DFT results

## tetragonal intermetallic FeIr3 in P4/mmm
DFT (LDA) results
unit cell volume (4 atoms): 52.30 Å³

## MnFeCo6 in P4/mmm
DFT (LDA) results
remark: doubtful
cell volume V (Z = 1): 78.21 Å³

## LiNiF4 in C2/m
r²SCAN+U results
volume of the conventional unit cell: 121.0 Å³
number of atoms in the cell: 12
volume per atom: 10.08 Å³

## Ag3Hg2In3Te8 in P-4
r²SCAN+D4 results
volume of the conventional unit cell: 543.6 Å³
number of atoms in the cell: 16

## orthorhombic GeTe4Zr in Cmc2_1
revTPSS results
unit cell volume: 707.3 Å³
number of formula units Z: 4

## LaYSi3 in Cmcm
DFT (r2SCAN) results
unit cell volume: 431.8 Å³
number of atoms in the cell: 20

## tetragonal intermetallic CoNi2Cu in P4/mmm
DFT (PBEsol) results
cell volume: 42.40 Å³
number of atoms in the cell: 4
volume per atom: 10.60 Å³

## rhombohedral Cu3Li4Ni3O16Te2 in R32
DFT (r2SCAN) results
cell volume (hexagonal axes, 168 atoms): 1742 Å³

## monoclinic lithium aluminum chloride (Li2AlCl5) in P2_1
r²SCAN+rVV10 results
cell volume V: 379.0 Å³
number of atoms in the cell: 16
volume per atom: 23.69 Å³

## rhombohedral intermetallic Nb2Mo5 in R-3m
AM05 results
cell volume V (hexagonal axes, 21 atoms): 332.1 Å³
volume per atom: 15.81 Å³

## monoclinic titanium iridium platinum silicide (Ti2IrPtSi4) in Pm
PET-OMat-S (machine-learned potential) results
volume of the unit cell (8 atoms): 117.3 Å³

## cubic nickel titanium molybdenum oxide (Ni16Ti7MoO32) in P-43m
hybrid DFT (HSE06) results
volume of the conventional unit cell (56 atoms): 581.3 Å³